MACE-MPA-0 (machine-learned potential) run on HfTi3O8 (hafnium titanium oxide) in I4/mmm finished: unit cell volume = 234.7 Å³, number of formula units Z = 2, volume per atom = 9.779 Å³
SevenNet-0 (machine-learned potential) run on In2Si2O7 in C2/m finished: volume of the unit cell = 273.3 Å³, number of formula units Z = 2, volume per atom = 12.42 Å³
PBE run on TiV2CN2 in P-6m2 finished: unit cell volume (6 atoms) = 55.55 Å³
r2SCAN+rVV10 run on Sc2Au3P4 (scandium gold phosphide) in P1 finished: unit-cell volume (72 atoms) = 1417 Å³
r²SCAN run on SnSi3O8 in P3 finished: conventional cell volume = 208.9 Å³, number of atoms in the cell = 12, volume per atom = 17.41 Å³
PBEsol run on InMnGaBr6 (indium manganese gallium bromide) in P312 finished: volume of the conventional unit cell = 275.1 Å³, number of atoms in the cell = 9
r2SCAN+rVV10 run on AcAlN2 (actinium aluminum nitride) in I-42d finished: volume of the unit cell = 237.9 Å³, number of atoms in the cell = 16
BEEF-vdW run on PdZn5 in P2/m finished: volume of the conventional unit cell (6 atoms) = 89.69 Å³